DFT results

Within vdW-DF3-opt2, SiSb4S7 (P-3m1) (remark: doubtful: the gap is so narrow that the bands may be inverted) is found to have a hole effective mass mh* harmonically averaged over directions of 0.302 mₑ.